Calculated properties

| Crystal | Space group | Functional | Calculated energy gap [eV] |
|---|---|---|---|
| PbMgCs2Se3S | Cm | DD-RSH-CAM | 2.82 |
| C8H2I4O4 | C2/m | HSE06+D3(BJ) | 3.38 |
| La-Pt-Ga compound LaPt2Ga | R-3m | HSE06 hybrid DFT | 0.00 |
| AlZnPt2Co2Hf2 | P-4m2 | r2SCAN meta-GGA | 0.00 |